First-principles data

When Hf3Zr2Fe2 [C2/m, #12] is calculated with r²SCAN, the total spin moment per formula unit is 0.00 μB.
When RuFe2Co [P4/mmm, #123] is calculated with SCAN (remark: another spin order may be lower), the net moment per formula unit is 8.71 μB.
When MnVB6 [Cm] is calculated with PBEsol (remark: another spin order may be lower), the magnetic moment per formula unit is 0.70 μB.
We ran PBEsol+SOC on Co4HfV3 [Im-3m] (remark: another spin order may be lower) and found that its net magnetic moment is 6.83 μB per formula unit.
We ran HSE06 on MnPtSe4 [P2/m, #10] (remark: other calculations of this phase find no net moment) and found that its magnetic moment per formula unit is 3.08 μB.
We ran PBEsol+SOC on Gd2In [P6_3/mmc, #194] and found that its magnetic moment is 14.89 μB per formula unit.
When Na2PtCuH6 [Fm-3m] is calculated with r²SCAN, the magnetic moment is 0.00 μB/formula unit.
We ran r²SCAN on V4W3Al [Im-3m, #229] and found that its net moment per formula unit is 0.00 μB.
We ran r2SCAN+rVV10 on UZrO5 [Cmcm, #63] and found that its total magnetic moment per formula unit is 0.00 μB.
We ran r²SCAN on ThSiC2 [P2_12_12_1, #19] and found that its magnetic moment per formula unit is 0.00 μB.
We ran optB88-vdW on B2 FeRh [Pm-3m] and found that its magnetic moment is 4.17 μB/formula unit.
When CoRu2Ni [P4/mmm, #123] is calculated with BLYP+SOC (remark: doubtful; another spin order may be lower), the magnetic moment is 1.13 μB/formula unit.
We ran r2SCAN+rVV10 on Na4Li2RhSb4 [P4/mnc, #128] and found that its total spin moment is 0.00 μB per formula unit.
We ran r²SCAN on MgPt2Zn [I4/mmm, #139] and found that its net moment per formula unit is 0.00 μB.
When K4NpO2(SO4)2Cl [P2/c, #13] is calculated with r2SCAN+U, the total magnetic moment per formula unit is 2.00 μB.
When RuRh2 [I4/mmm] is calculated with r²SCAN, the total spin moment is 0.00 μB per formula unit.
We ran r²SCAN on VMoC2 [P63/mmc] and found that its total magnetic moment per formula unit is 0.00 μB.
We ran PW91 on PdNi3 [Cmmm, #65] (remark: another spin order may be lower) and found that its total spin moment is 2.37 μB per formula unit.
We ran r2SCAN+rVV10 on strontium gallium tantalate [I4/m, #87] and found that its magnetic moment is 0.00 μB per formula unit.
When CaAl2Se4 [Cccm] is calculated with r2SCAN+rVV10, the total magnetic moment is 0.00 μB per formula unit.
When BeCP2 [I-42d, #122] is calculated with r2SCAN+rVV10, the total magnetic moment per formula unit is 0.00 μB.
When rock-salt lanthanum monophosphide is calculated with r²SCAN, the net moment per formula unit is 0.00 μB.
We ran r2SCAN+U on barium monoferrite [Ama2, #40] and found that its net magnetic moment is 0.00 μB per formula unit.
We ran PBEsol on Fe2Pt2Ni3 [I4/mmm, #139] (remark: another spin order may be lower) and found that its magnetic moment per formula unit is 8.16 μB.